First-principles data

## Li2Sc3Zr5N9 [P2/m]
r²SCAN results
density: 5.65 g/cm³
energy above competing phases: 7 meV/atom
cohesive energy: 6.44 eV/atom
states at Fermi level: 0.21 per eV per atom